Simulation summary

r2SCAN+SOC run on LaEr2Ga in P4/mmm (remark: another spin order may be lower) finished: magnetic moment = 5.85 μB per formula unit